Simulation summary

(111)-oriented L21 Ni<sub>2</sub>NbSn surface, Sn-terminated, with Ni beneath and, on the other side, Ni-terminated, with Nb beneath by DFT-r2SCAN -> mean surface energy γ 1.68 J/m2, mean direction-averaged surface stress (tensile positive) 2.5 N/m